Computed values

ZnNi2Sc2 in Immm by PET-OMat-S (machine-learned potential) → bulk modulus 104 GPa
Y8AuSe4S3 in R-3m by r2SCAN → bulk modulus 81 GPa
LiSnTe2 in R-3m by r2SCAN+rVV10 → bulk modulus 38 GPa
monoclinic CaSi2O5 by vdW-DF3-opt2, Reuss's bound, as under hydrostatic pressure → bulk modulus 164 GPa; vs experiment: bulk modulus = 178.2 GPa (titanite structure, A2/a, isothermal, high-pressure phase, K' fixed at 4, high-pressure X-ray diffraction)